| Formula | Symmetry | Method | Onset of direct absorption at 1 per μm [eV] | Computed onset above band gap [eV] | Onset of direct absorption at 10 per μm [eV] | Direct absorption at 589 nm [per μm] | Efficiency of an ideal solar cell 0.5 μm thick by direct absorption [%] |
|---|---|---|---|---|---|---|---|
| C8H12O2 | P2_1 | r2SCAN+rVV10 shifted to the HSE06 gap | 4.71 | 0.04 | 5.10 | 0.00 | 0.0 |
| C20H24Cl4N2O4Pd | P-1 | r2SCAN+rVV10 shifted to the HSE06 gap | 3.11 | 0.17 | 3.47 | 0.00 | 3.5 |
| trithallium lead pentabromide | P4_1 | r2SCAN+rVV10 shifted to the HSE06 gap | 3.63 | 0.13 | 3.84 | 0.00 | 0.9 |
| RaGd2F8 | C2/m | r2SCAN shifted to the HSE06 gap | 9.19 | 0.18 | 9.58 | 0.00 | 0.0 |
| Mg3Mo2O8(SeO3) | P-1 | r2SCAN shifted to the HSE06 gap | 4.19 | 0.15 | 4.94 | 0.00 | 0.0 |
| KBaCrCl6 | P-31c | r2SCAN+U+rVV10 shifted to the HSE06 gap | 4.21 | 0.14 | 4.27 | 0.00 | 0.0 |
| KYP2Se6 | P2_12_12_1 | r2SCAN+rVV10 shifted to the HSE06 gap | 3.06 | 0.25 | 3.22 | 0.00 | 3.9 |
| MgV2O6 | C2/c | r2SCAN shifted to the HSE06 gap | 4.58 | 0.13 | 4.72 | 0.00 | 0.0 |
| BaCu3V2O8(OH)2 | C2/m | r2SCAN shifted to the HSE06 gap | 3.63 | 0.15 | 4.23 | 0.00 | 0.5 |
| C14H14N2O5 | P-1 | r2SCAN+rVV10 shifted to the HSE06 gap | 3.70 | 0.32 | 3.97 | 0.00 | 0.8 |
| Ba2PuO2(AsO4)2 | C2/m | r2SCAN shifted to the HSE06 gap | 3.55 | 0.10 | 5.27 | 0.00 | 0.5 |
| Na2BaP2O7 | R32 | r2SCAN shifted to the HSE06 gap | 6.45 | 0.66 | 7.88 | 0.00 | 0.0 |